NiAl5 (space group P-3m1, trigonal) was studied in PBEsol+DMFT, where its coefficient of the T-linear term in the electronic heat capacity equals 6.402 mJ/(mol K²).
TiAgAu (space group I4mm, tetragonal) was studied in PBEsol+DMFT, where its coefficient of the T-linear term in the electronic heat capacity equals 7.314 mJ/(mol K²).
Within PBEsol+DMFT, Ta2V3 (space group Fmmm, orthorhombic) (at 8 GPa) is found to have a coefficient of the T-linear term in the electronic heat capacity of 18.645 mJ/(mol K²).
the (100) NiS2 surface (space group Pnnm, orthorhombic) (thickness t = 13.6 Å) was studied in PBEsol+DMFT, where its coefficient of the T-linear term in the electronic heat capacity equals 15.174 mJ/(mol K²).
VTi3S4Te4 (space group P3m1, trigonal) (at the lattice parameters of VSn3S4Te4) was studied in PBEsol+DMFT, where its coefficient of the T-linear term in the electronic heat capacity equals 23.30 mJ/(mol K²).
CaPdZnGa2 (space group I-4m2, tetragonal) was studied in PBEsol+DMFT, where its coefficient of the T-linear term in the electronic heat capacity equals 5.485 mJ/(mol K²).
FeMn (space group Pmma) was studied in PBEsol+DMFT, where its coefficient of the T-linear term in the electronic heat capacity equals 8.314 mJ/(mol K²).
Within PBEsol+DMFT, V2Al (space group I4/mmm, tetragonal) is found to have a coefficient of the T-linear term in the electronic heat capacity of 8.163 mJ/(mol K²).